Compound	Space group	Theory	Remark	Result
Y2Sc5	C2/m	r2SCAN	-	unit cell volume (Z = 2) 387.7 Å³; volume per atom 27.69 Å³
SnGeIn4Se8	R3m	MACE-MPA-0 (machine-learned potential)	-	volume of the conventional unit cell (hexagonal axes) 1217 Å³; number of formula units Z 3; volume per atom 28.98 Å³
AlCoMnB$_2$	Amm2, No. 38	r2SCAN	-	volume of the unit cell (Z = 2) 91.90 Å³
ScW2B4	Immm	r2SCAN	-	unit cell volume (Z = 2) 139.7 Å³
Al$_5$Cu$_3$	Pmm2, No. 25	EAM (force field)	-	cell volume V 107.7 Å³; number of atoms in the cell 8
MoCu$_3$La$_4$O$_{12}$	P2$_1$/m, No. 11	r2SCAN+U	-	cell volume V (40 atoms) 597.6 Å³
BiInSe	P2$_1$/m, No. 11	r2SCAN+D3(BJ)	-	volume of the unit cell 198.9 Å³; number of atoms in the cell 6
alpha-copper(I) gallium oxide	-	r2SCAN+U	-	volume of the unit cell (hexagonal axes) 131.0 Å³; number of atoms in the cell 12
PtIrTi	P6$_3$/mmc, No. 194	r2SCAN	-	unit cell volume 89.59 Å³; number of atoms in the cell 6
Bi$_3$Ca$_8$SbO$_2$	Amm2, No. 38	MACE-MPA-0 (machine-learned potential)	-	unit-cell volume (28 atoms) 759.9 Å³
Pb2STe	R-3m	r2SCAN+rVV10	-	cell volume V (hexagonal axes, 24 atoms) 718.7 Å³; volume per atom 29.94 Å³
HfNiYN$_3$	C2/m, No. 12	r2SCAN	-	cell volume (24 atoms) 273.1 Å³
Mn$_2$RaN$_2$	I-4m2, No. 119	r2SCAN	-	cell volume V (10 atoms) 162.5 Å³
CoFe$_4$B$_2$As	I4/mcm, No. 140	PBE	-	unit-cell volume 320.0 Å³; number of atoms in the cell 32
ZnZr$_4$O$_2$	Cmcm, No. 63	r2SCAN	-	cell volume (28 atoms) 432.6 Å³
CuAu-ordered GaAlAs$_2$	P-4m2, No. 115	PBEsol	doubtful	cell volume 91.25 Å³; number of formula units Z 1; volume per atom 22.81 Å³